| formula | space group | system | theory | remark | result |
|---|---|---|---|---|---|
| MgCrGaO<sub>4</sub> | Imma, orthorhombic | - | DFT-PBEsol | not the ground state | V/N 10.1 Å³ per atom |
| Fr2UBr6 | Fm-3m, no. 225 | - | r2SCAN+U shifted to the HSE06 gap | - | n<sub>∞</sub> 1.78; ε<sub>∞</sub> 3.16; n(589 nm) 1.81; Abbe's number 28; direct absorption onset at α = 1 μm⁻¹ 3.20 eV; calculated onset energy in excess of the band gap E<sub>g</sub> 0.16 eV |
| LaAg<sub>2</sub>GaS<sub>4</sub> | I-42m, tetragonal | - | HSE06+D3 | - | V/N 20.5 Å³ per atom |
| EuFe<sub>2</sub>B<sub>6</sub> | Immm, orthorhombic | - | DFT (r2SCAN) | - | NN B–B separation 1.73 Å; shortest Fe–B bond length 2.09 Å; shortest Eu–B bond length 2.77 Å |
| Sc<sub>4</sub>Zn<sub>2</sub>GaAl | R-3m, rhombohedral | - | DFT (r2SCAN) | - | imaginary part of the interband dielectric function at 3 eV 13; imaginary part of the interband dielectric function at 5 eV 7.2 |
| Ba<sub>2</sub>CdSeO<sub>6</sub> | Fm-3m, cubic | - | hybrid DFT (HSE06) | - | frequency of the lowest Γ-point optical mode (negative values denote imaginary frequencies) 87.31 cm⁻¹ |
| BaBi2B4O10 | P21/c | B vacancy, site 4e at 0.2 0.13 0.66, in the growth that favours it most | r2SCAN with HSE06 band edges | further charges may be stable | formation energy at the VBM for charge state +3 2.29 eV; formation energy at the VBM for charge state +2 2.52 eV; formation energy at the VBM for charge state +1 3.13 eV; formation energy at the VBM for charge state 0 4.34 eV; formation energy at the VBM for charge state -1 5.40 eV; formation energy at the VBM for charge state -2 7.65 eV |
| Ba<sub>2</sub>AgCo<sub>3</sub>F<sub>12</sub> | C2/m, monoclinic | - | r2SCAN+U | - | F 2p PDOS per atom integrated over occupied states 5.7; mean energy of the filled fluorine 2p states measured from the valence band edge -3.88 eV |
| cubic LaSe(100)/hexagonal CuScO<sub>2</sub>(10-10) | - | - | r2SCAN+rVV10 | - | closest atomic contact across the interface 2.19 Å; interfacial dipole energy -1.09 eV |
| wurtzite-derived beryllium silicon nitride | - | negative charge carriers (e⁻) | r2SCAN + SOC | - | (PF/τ)_max (300 K) 11 ×10¹⁰ W/(m K² s); (PF/τ)_max (600 K) 38 ×10¹⁰ W/(m K² s); (PF/τ)_max (900 K) 71 ×10¹⁰ W/(m K² s) |
| Ba<sub>4</sub>PtSBr<sub>2</sub> | P2/m, monoclinic | - | hybrid DFT (HSE06) | - | size of the largest magnetic moment inside any barium atomic sphere 0.10 Bohr magnetons |
| niobium tin carbide (Nb<sub>2</sub>SnC) | C2/m, monoclinic | - | DFT (r2SCAN) | - | principal EFG component V<sub>zz</sub> at the C site 0.23 ×10²¹ V/m²; (V<sub>xx</sub> − V<sub>yy</sub>)/V<sub>zz</sub> at the C site 0.20 |
| La<sub>4</sub>N<sub>2</sub>Se<sub>3</sub> (110) surface | C2/c, monoclinic | Se termination above La, from the bulk band edges | hybrid DFT (HSE06) | - | surface ionization potential (IP) 5.35 eV |
| amorphous Ti<sub>0.9</sub>Sc<sub>0.1</sub>O<sub>1.95</sub> in contact with 4H-SiC | - | - | dielectric-dependent PBE0 | a learned potential made the glass | calculated insulator band gap 4.767 eV |
| amorphous La<sub>18.7</sub>Hf<sub>13.4</sub>Bi<sub>5.2</sub>O<sub>62.7</sub> | - | - | r2SCAN+rVV10 | a learned potential made the glass; this method failed its lab check; its conductivities tend to be low | Allen–Feldman thermal conductivity κ<sub>AF</sub> at T = 100 K 0.381 W/(m·K); Allen–Feldman thermal conductivity κ<sub>AF</sub> at T = 150 K 0.504 W/(m·K); Allen–Feldman thermal conductivity κ<sub>AF</sub> at T = 200 K 0.590 W/(m·K); Allen–Feldman thermal conductivity κ<sub>AF</sub> at T = 250 K 0.648 W/(m·K); Allen–Feldman thermal conductivity κ<sub>AF</sub> at T = 400 K 0.733 W/(m·K); Allen–Feldman thermal conductivity κ<sub>AF</sub> at T = 500 K 0.758 W/(m·K) |
| Y<sub>2</sub>SnTe<sub>4</sub> | C2/m, monoclinic | p-type conduction | r2SCAN + SOC | The undoped crystal's own electrons and holes change the coefficient by 10 μV/K or more up to 10¹⁸ per cm³ at 600 K and up to 10¹⁹ at 900 K, and the second set's often at heavier doping and lower temperature too. Those values, of which some even have their sign reversed, hang on the gap, and on giving electrons and holes the same relaxation time. r2SCAN usually makes a gap too narrow. HSE06 gives these bands a gap of 0.77 eV | (PF/τ)_max (300 K) 4.0 ×10¹⁰ W/(m K² s); (PF/τ)_max (600 K) 14 ×10¹⁰ W/(m K² s); (PF/τ)_max (900 K) 25 ×10¹⁰ W/(m K² s) |
| Y<sub>2</sub>Pd<sub>3</sub>PtAl<sub>2</sub> | P3m1, trigonal | - | DFT (r2SCAN) | - | Y 4d PDOS per atom integrated over occupied states 1.9; DOS-weighted average of E − E<sub>F</sub> over occupied Y 4d states -2.65 eV; Pd 4d PDOS per atom integrated over occupied states 9.3; DOS-weighted average of E − E<sub>F</sub> over occupied Pd 4d states -3.50 eV; Pt 5d PDOS per atom integrated over occupied states 9.0; DOS-weighted average of E − E<sub>F</sub> over occupied Pt 5d states -3.69 eV |
| Hf<sub>2</sub>PtS<sub>5</sub>Se | P3m1, trigonal | uniaxially strained by +2% along [1-100], zero transverse strain | TASK | - | calculated electronic band gap 1.37 eV |
| TiWAl6 | C2/m | +1% uniaxial strain along [100] | DFT (r2SCAN) | - | maximum first-shell Ti–neighbour separation r<sub>max</sub> 2.874 Å; avg. transverse strain ε<sub>T</sub> -0.181 % |
| CaScO(BO<sub>3</sub>) | Pnma, orthorhombic | - | DFT (r2SCAN) | - | wavenumber of the most intense infrared band 1234 cm⁻¹; IR intensity of the most intense mode 1269 km/mol; total infrared intensity 6233 km/mol; maximum polar LO phonon wavenumber 1373 cm⁻¹ |
| Ba<sub>3</sub>SrNi<sub>2</sub>O<sub>8</sub> | Amm2, orthorhombic | - | PBEsol+DMFT | - | long-time d-shell moment in the paramagnet (maximum over sites) 0.150 Bohr magnetons; largest instantaneous d-electron local moment 1.226 Bohr magnetons |
| K3LuP2 | Ibam, no. 72 | - | r2SCAN+rVV10 | - | V/N 32.7 Å³ per atom |
| CsRbCdH<sub>4</sub> | Cmcm, orthorhombic | - | DFT (r2SCAN) | - | average QTAIM charge of Cs 0.80 e; average QTAIM charge of Rb 0.84 e; average QTAIM charge of Cd 0.49 e; average QTAIM charge of H -0.53 e |
| InAlS2 | Cm | - | MACE-MPA-0 (machine-learned potential) | - | frequency of the lowest Γ-point optical mode (negative values denote imaginary frequencies) 35.01 cm⁻¹ |